Ra2LuCmO6 [Fm-3m] / r2SCAN / M_tot 5 μB per formula unit / magnetic polarization J 0.35 T / spin polarization at the Fermi level 100 %
Rb8CmO6 [P-1] / r²SCAN+rVV10 / M_tot 6 μB per formula unit / magnetic polarization J 0.21 T